- CdHg2S5Zn2 in #160: Stillinger-Weber (force field) bulk modulus 81 GPa
- EuPdSb in #62: r²SCAN density of states at the Fermi energy 0.82 per eV per atom
- zinc-blende InP in F-43m, Mg on In's site next to Zn on In's site: HSE (remark: shallow levels aren't counted) most positive stable charge state 0 e, lowest stable charge state -2 e
- AgGa4IrY2 in #38: r²SCAN λ at the reflectance dip 460 nm, reflectivity at the dip 45 %
- orthorhombic GeS2 in Fdd2: r2SCAN+rVV10 and r2SCAN frequency of the strongest Raman-active phonon 339 1/cm, percentage contribution of the strongest mode to the total integrated Raman intensity 48, absolute Raman efficiency of the dominant peak 1800 ×10⁻⁹ per cm per sr, combined scattering efficiency of all Raman-active modes 3700 ×10⁻⁹ per cm per sr, average electronic dielectric constant 4.84
- F6In2MnZn in #225, (110) plane strained biaxially by +2%, remaining dimensions unchanged: r2SCAN+rVV10 maximum spin magnetic moment on a single atom 4.442 μB, strain energy per atom 6.121 meV/atom, average in-plane normal stress (+ tensile, − compressive) 3.225 GPa
- AuRhSn4 in #123: r²SCAN ηQ(Rh) 0.00, principal component of the electric field gradient at the tin site -10.7 ×10²¹ V/m², ηQ(Sn) 0.95
- AuCuPd in #107: LAK (remark: doubtful: it relaxed to a cell whose proportions differ from the given one's by over 8%) atomic volume 15.9 Å³ per atom